| Crystal | Symmetry | Method | Result |
|---|---|---|---|
| MgIn$_2$Se$_4$ (magnesium indium selenide) | Fd$\bar{3}$m | HSE06 hybrid DFT | volume of the unit cell 1450 Å³; number of formula units Z 8; volume per atom 25.90 Å³ |
| ThBi4Te | P4/nmm | vdW-DF-cx | cell volume V (Z = 2) 383.2 Å³ |